Y2TeSe2 in Immm, #71, point defect Fe_Y
functional: r2SCAN+rVV10 with HSE06 band edges
unpaired electrons (charge +1): 4
unpaired electrons (charge 0): 5
unpaired electrons (charge -1): 4

IrPd2Al8 in C2/m, #12
functional: DFT-r2SCAN
bulk modulus: 129 GPa